Computed values

m-HfO2, carbon-indium pair (C(O)–In(Hf))
functional: DFT (r2SCAN)
association energy (positive = bound) for C(O)^•••• + In(Hf)′ → (C(O)-In(Hf))^•••: 1.25 eV
association energy (positive = bound) for C(O)^• + In(Hf)′ → (C(O)-In(Hf))^×: 0.66 eV
association energy (positive = bound) for C(O)′′ + In(Hf)′ → (C(O)-In(Hf))′′′: -0.23 eV